Calculated properties

When Mo2Pd5Ir (Amm2) (+3.38% shear strain between [100] and [001]) is calculated with r2SCAN, the wavenumber of the lowest-lying optical phonon at the Brillouin zone centre (negative if imaginary) is 69.34 cm^-1.

We ran r2SCAN on CuO (P3m1) (remark: doubtful: a missing or small moment may come from starting with too little spin, or none) and found that its wavenumber of the lowest-lying optical phonon at the Brillouin zone centre (negative if imaginary) is 34.11 cm^-1.

We ran HSE06 on TaWCu2 (Pm) and found that its wavenumber of the lowest-lying optical phonon at the Brillouin zone centre (negative if imaginary) is 68.71 cm^-1.

When ordered Ga0.5Al2.5N2P (P3m1) (at 4.5 GPa) is calculated with PBEsol, the wavenumber of the lowest-lying optical phonon at the Brillouin zone centre (negative if imaginary) is 54.18 cm^-1.

When stannite Cu2CdGeTe4 (at 1.5 GPa) is calculated with PBEsol, the wavenumber of the lowest-lying optical phonon at the Brillouin zone centre (negative if imaginary) is 37.60 cm^-1.

When HfZr2Pd (P4/mmm) is calculated with SevenNet-0 (machine-learned potential), the wavenumber of the lowest-lying optical phonon at the Brillouin zone centre (negative if imaginary) is 27.88 cm^-1.

We ran r2SCAN on zinc-blende indium phosphide (+2% biaxial strain in the (110) plane, other dimensions held) and found that its wavenumber of the lowest-lying optical phonon at the Brillouin zone centre (negative if imaginary) is 277.4 cm^-1.

We ran r2SCAN on EuAg2Zn2 (I4/mmm) (on the lattice of CaAg2Zn2) and found that its wavenumber of the lowest-lying optical phonon at the Brillouin zone centre (negative if imaginary) is 87.83 cm^-1.

We ran HSE06 on IrGa2Al6 (P-62m) and found that its wavenumber of the lowest-lying optical phonon at the Brillouin zone centre (negative if imaginary) is 91.26 cm^-1.

When CaPdZnGa (R3m) is calculated with PET-OMAD-S (machine-learned potential), the wavenumber of the lowest-lying optical phonon at the Brillouin zone centre (negative if imaginary) is 77.40 cm^-1.

When ZrSnPtS6 (Cm) is calculated with r2SCAN+D3(BJ), the wavenumber of the lowest-lying optical phonon at the Brillouin zone centre (negative if imaginary) is 60.13 cm^-1.

We ran HSE06 on Zr2N2Te (P6_3/mmc) (at 15 GPa) and found that its wavenumber of the lowest-lying optical phonon at the Brillouin zone centre (negative if imaginary) is 87.25 cm^-1.